First-principles data

1. 1T-tin diselenide in P-3m1: rVV10 unit cell volume 80.91 Å³, number of formula units Z 1
2. Re3Nb2Ta in Pm: r²SCAN unit cell volume 493.8 Å³, number of formula units Z 5